## InGa5Se6 (space group No. 8), free-standing 2D crystal, 1-layer
r²SCAN+D3(BJ) results
cleaving energy: 0.26 J/m^2

## CaMn2O4 (space group I41/amd), transition: Néel
r²SCAN+U fit to orders results
mean-field Néel temperature T_N from energy mapping: 132 K
Weiss temperature θ from a fit to spin-configuration energies: -176 K